Calculated properties

With DFT-PBEsol, we obtain for monoclinic Co2NiPd5 (P2/m, #10) (remark: another spin order may be lower) a magnetic moment per formula unit of 6.12 μB.

Calculations on GeB4CO6 (F-43m) with DFT-r2SCAN yield a magnetic moment per formula unit of 0.00 μB.